DFT (r2SCAN) run on Sn4CdS3Se2 (No. 107) finished: unit cell volume (20 atoms) = 510.9 Å³
DFT (PBEsol) run on KYSeTe (R3m) finished: unit cell volume (hexagonal axes, Z = 3) = 371.5 Å³
MACE-MPA-0 (machine-learned potential) run on Pb2ZrTaO6 (Fm-3m) finished: unit cell volume = 571.2 Å³, number of atoms in the cell = 40
DFT (r2SCAN) run on Cu2MgTe2 (No. 164) finished: unit cell volume = 109.1 Å³, number of atoms in the cell = 5
DFT (r2SCAN) run on Cd3Ga2As2Se2S (No. 31) finished: unit cell volume = 510.2 Å³, number of formula units Z = 2, volume per atom = 25.51 Å³
DFT (PBEsol) run on La2Sc2HfZrPt4 (C222) finished: unit cell volume (20 atoms) = 447.9 Å³
rev-vdW-DF2 run on CoAsO4 (No. 12) finished: unit cell volume = 126.1 Å³, number of formula units Z = 2
hybrid DFT (HSE06) run on ZrSnO4 (P2/c) finished: unit cell volume (12 atoms) = 145.7 Å³, volume per atom = 12.14 Å³